* monoclinic C16H14N2O4Pb (C2/c, no. 15): r²SCAN+rVV10 theoretical least direct gap 2.36 eV, theoretical band gap with spin-orbit coupling 2.25 eV